1. HgMnPoO₆ [P312]: DFT (r2SCAN) electron band mass 0.35 mₑ
2. Li₂YScS₄ [P2/m]: DFT (r2SCAN) electron band mass 0.64 mₑ
3. Sc2S2Se [R-3m]: HSEsol electron band mass 0.73 mₑ
4. CaTi₂O₅ [Pmmn]: DFT (r2SCAN) electron band mass 1.30 mₑ
5. Ca₂ZrSnS₆ [P2₁/c], +1.6% biaxial strain parallel to (001): GLLB-SC electron band mass 0.53 mₑ
6. C₁₀H₂₂N₄S₂ [P2₁/c]: r²SCAN+rVV10 electron band mass 1.70 mₑ
7. CaCeReH₆ [F4̄3m]: DFT (r2SCAN) electron band mass 40.00 mₑ
8. Cs₂VPoSe₂ [C2/m]: r²SCAN+rVV10 electron band mass 3.00 mₑ
9. YbBr₂ [Pbca]: r²SCAN+rVV10 electron band mass 0.29 mₑ
10. K3Ce3PaSe8 [R-3m]: r²SCAN+rVV10 electron band mass 24.00 mₑ
11. TeBr₄ [I4₁/amd]: PBEsol+D3(BJ) electron band mass 1.21 mₑ
12. CsSnSbBr6 [P312]: vdW-DF-cx electron band mass 0.75 mₑ
13. C11H13BrO [P21]: r²SCAN+rVV10 electron band mass 4.00 mₑ
14. Ba₄SbTe₂Cl [I4/mmm]: SG4 (remark: doubtful) electron band mass 0.35 mₑ
15. BaZnTe₂O₇ [Ama2]: DFT (r2SCAN) electron band mass 1.10 mₑ
16. C₂₀H₁₄O₁₀Zn [P1̄]: r²SCAN+rVV10 electron band mass 6.80 mₑ
17. Mg₆HgO₇ [Immm]: DFT-PBEsol electron band mass 0.39 mₑ
18. AcPdRuO₆ [P3̄1c]: DFT (r2SCAN) electron band mass 19.00 mₑ
19. Si3CO8 [C2]: r²SCAN+D3(BJ) electron band mass 0.59 mₑ
20. NiAlCr₄S₈ [F4̄3m]: DFT (r2SCAN) electron band mass 2.10 mₑ
21. K₂HgNpCl₆ [R3]: r²SCAN+rVV10 electron band mass 41.00 mₑ
22. Mg₂Ge₂SbAs₂P [C2]: HSE12 electron band mass 0.16 mₑ
23. ordered PbS₀.₇₅Se₀.₂₅ [I4/mmm]: DFT (LDA) electron band mass 0.14 mₑ
24. MgCdZn₃Te₅ [R3m]: vdW-DF2 electron band mass 0.07 mₑ
25. C₃H₅AgOS₂ [P2₁/c]: r²SCAN+rVV10 electron band mass 2.30 mₑ
26. PuH₂Cl₈ [P1̄]: r²SCAN+rVV10 electron band mass 14.00 mₑ
27. CuAu-I ordered In₀.₅Ga₀.₅As: DFT (r2SCAN) electron band mass 0.03 mₑ
28. Rb₃SiS₃ [C2/m]: r²SCAN+rVV10 electron band mass 0.62 mₑ
29. half-Heusler TiRhSb: DFT (r2SCAN) electron band mass 0.72 mₑ
30. zavaritskite (BiOF) [P4/nmm]: DFT (r2SCAN) electron band mass 0.47 mₑ
31. MgMnSc₂O₆ [R3̄]: r²SCAN+U electron band mass 4.20 mₑ
32. KPbVBr6 [P-31c]: r²SCAN+U+rVV10 electron band mass 16.00 mₑ